{"formula": "C22H22O4", "sg": "No. 2", "xc": "r2SCAN+rVV10", "m_e* [m₀]": 7.00}
{"formula": "KInSi2O6", "sg": "No. 15", "xc": "r2SCAN+D3(BJ)", "m_e* [m₀]": 0.45}
{"formula": "Mg30CdZnO32", "sg": "No. 123", "xc": "r²SCAN", "m_e* [m₀]": 0.39}
{"formula": "SrAgBiTe3", "sg": "No. 11", "xc": "r2SCAN+rVV10", "m_e* [m₀]": 0.28}
{"formula": "Tl(NO3)2", "sg": "No. 1", "xc": "r²SCAN", "m_e* [m₀]": 3.10}
{"formula": "orthorhombic perovskite SrZrO3", "sg": "No. 62", "case": "+3% biaxial strain parallel to (100), zero out-of-plane strain", "xc": "r²SCAN", "m_e* [m₀]": 0.68}
{"formula": "Ba3P6O6N8", "sg": "No. 147", "xc": "r²SCAN", "m_e* [m₀]": 1.34}
{"formula": "C14H11ErN2O11", "sg": "P-1", "xc": "r2SCAN+rVV10", "m_e* [m₀]": 5.50}
{"formula": "Pb2ZrTiO6", "sg": "No. 99", "xc": "r2SCAN, without spin-orbit coupling, over all directions", "m_e* [m₀]": 1.12}
{"formula": "RbLiPaS3", "sg": "No. 11", "xc": "r2SCAN+rVV10", "m_e* [m₀]": 14.00}
{"formula": "Tl2NiAsF6", "sg": "No. 2", "xc": "r2SCAN+U", "m_e* [m₀]": 4.10}
{"formula": "La2Pb2SO3Cl2", "sg": "No. 6", "xc": "GGA-PBEsol", "m_e* [m₀]": 0.80}